Simulation summary

triclinic C₁₄H₁₄N₄O₄ (P1̄) by r2SCAN+D3(BJ) (remark: doubtful: two programs disagree under rVV10) => b-axis length 8.616 Å, shortest center-to-vertex distance in the O coordination polyhedron 1.037 Å